According to r²SCAN, a (01-12) slab of Ga2Hf5N3 in R-3m (outermost layer Ga, subsurface Hf, Hf, N and HfN) has a work function of 3.43 eV.
At the r²SCAN level, a (10-17) slab of Ti4CuO2 in R-3m shows a work function of 3.52 eV.
At the r²SCAN level, a (010) slab of orthorhombic Ba2DyCu3O7 (outermost layer Cu3O4, subsurface Ba2DyO3) shows a work function of 6.16 eV.
At the r²SCAN level, a (210) slab of HfTi3N4 in Pm-3m (outermost layer HfN (out of HfTiN2), subsurface Ti2N2) shows a work function of 2.49 eV.
According to r²SCAN, the (11-2) surface of ZnSb2 in C2/c has a work function of 4.90 eV.
According to r²SCAN, the (100) surface of B11 ZrAg in P4/nmm (ending in ZrAg over ZrAg) has a work function of 3.42 eV.
According to BEEF-vdW, a two-dimensional structure of Sb2CrS6 in C2/m (number of layers: 2) has a work function of 5.75 eV.
At the r²SCAN level, a (111) slab of Co2Al9 in P2_1/c (outermost layer Al, subsurface Al and 2 Al) shows a work function of 4.09 eV.
According to r2SCAN+SOC, the (101) surface of PdZnIn4 in P4/mmm (7.4 Å film) has a work function of 4.11 eV.
At the r²SCAN level, a (100) slab of WN in Cm (outermost layer N, subsurface W) shows a work function of 4.75 eV. When WN (phase not stated) is measured, the work function is 5 eV (capacitor top electrode material).
At the r²SCAN level, a (001) slab of LaRh2Bi2 in P2_1/m (outermost layer half a plane of La, subsurface Rh) shows a work function of 2.12 eV.
According to r²SCAN, the (221) surface of V2MoSi in P42/mmc has a work function of 4.10 eV.
At the HSE level, a (100) slab of HfMoGe in Pnma (film 13.9 angstroms in thickness) shows a work function of 3.11 eV.
At the r²SCAN level, a (101) slab of YTiSi in P4/nmm (outermost layer Si, subsurface Ti) shows a work function of 4.50 eV.
According to rev-vdW-DF2, a (101) film of Y5RuAg4 (about 10 Å thick (on the ordered crystal's own axes), with Zn for the outermost Ag) has a work function of 3.60 eV.
According to r²SCAN, a (10-11) slab of Cu3Cr8SnS16 in R3m (outermost layer S (out of 3 S), subsurface Cr and 2 S) has a work function of 5.54 eV.